Calculated properties

PdAg3 (Pmmn) / DFT-r2SCAN / Pd 4d partial density of states at the Fermi level per eV per Pd atom 0.21 / Ag 4d partial density of states at the Fermi level per eV per Ag atom 0.041
Sr2Ag2Al3 (C2/m) / DFT-r2SCAN / Sr 4d partial density of states at the Fermi level per eV per Sr atom 0.52 / Ag 4d partial density of states at the Fermi level per eV per Ag atom 0.062 / Al 3p partial density of states at the Fermi level per eV per Al atom 0.44